First-principles data

[r2SCAN] Pb4BiMg2Nb3O20 in Cm: volume of the unit cell = 761.4 Å³, number of atoms in the cell = 60, volume per atom = 12.69 Å³
[r2SCAN] HfSi2C3 in I-4m2, #119: volume of the unit cell = 145.2 Å³, number of atoms in the cell = 12
[r²SCAN+rVV10] KOH·4H2O in P1, #1: volume of the unit cell (Z = 1) = 122.4 Å³
[rVV10] Ge2V2Te5 in P-3m1, #164: volume of the unit cell (9 atoms) = 244.8 Å³
[r2SCAN] ZrTa3Al2C2 in P3m1: volume of the unit cell (Z = 1) = 119.3 Å³
[r2SCAN] Sc2Mn3Ru in P63/mmc, #194: volume of the unit cell = 195.2 Å³, number of atoms in the cell = 12
[optPBE-vdW] Ag2HgSnS2TeSe in Cm, #8: volume of the unit cell = 463.0 Å³, number of formula units Z = 2
[r2SCAN] MgZn5O6 in Cm: volume of the unit cell (Z = 2) = 283.2 Å³
[PBE] YMn6Sn6 (Y166) in P6/mmm, #191: volume of the unit cell = 231.5 Å³, number of formula units Z = 1, volume per atom = 17.80 Å³
[r2SCAN] Ba2VO3H in Immm, #71: volume of the unit cell (14 atoms) = 208.9 Å³
[r2SCAN] Re2FeCoB2 in Pmc21, #26: volume of the unit cell (12 atoms) = 120.1 Å³
[PBEsol] V5Al in C2/m, #12: volume of the unit cell (Z = 2) = 159.9 Å³, volume per atom = 13.32 Å³